Calculated properties

Crystal & Space group & Method & Energy above hull [meV/atom] & Cohesive energy [eV/atom] & Density [g/cm³] \\
\hline
Ca2Ru3O8 & C2/m & DFT-r2SCAN & 35 & 5.36 & 5.11 \\